- Zn2Ag7Mg3 in I4/mmm: r²SCAN free-carrier plasma energy without interband screening 8.08 eV, lowest bare plasma energy over all polarisations 8.00 eV, lowest bulk plasmon energy 8.37 eV, plasmonic FOM (−Re ε/Im ε) at 633 nm 1.9, percentage of solar radiation absorbed by an opaque slab 16 %, visible light transmittance of a 10 nm film 35 %
- MgZnSnF6 in P312: r²SCAN basal-plane hole effective mass 1.4 m0, hole eff. mass (c direction) 1.1 m0